First-principles data

Within r2SCAN+rVV10, Al2GeBr8 (C2/m) is found to have an electron effective mass of 2.00 m_e.
Within r2SCAN+rVV10, rhombohedral ordered In₁.₅Al₀.₅O₃ (R3̄, no. 148) is found to have an electron effective mass of 0.25 m_e.
Within r2SCAN+rVV10, triclinic C₁₈H₁₀F₂N₂O (P1̄, no. 2) is found to have an electron effective mass of 6.00 m_e.
Within r²SCAN, orthorhombic NaCuSe₂ (Pnnm, no. 58) is found to have an electron effective mass of 0.67 m_e.
tetragonal GaNbVO₆ (P4₂nm, no. 102) was studied in r2SCAN+U, where its electron effective mass equals 3.50 m_e.
monoclinic C₂H₁₂B₂N₂ (P2₁/c, no. 14) was studied in r2SCAN+rVV10, where its electron effective mass equals 1.60 m_e.
Within optB88-vdW, rhombohedral Zn₂HfSnO₆ (R3, no. 146) (SL with (m, n) = (2, 2)) is found to have an electron effective mass of 0.30 m_e.
Within r2SCAN+rVV10, orthorhombic CsAu₂SbSe₄ (I222, no. 23) is found to have an electron effective mass of 0.86 m_e.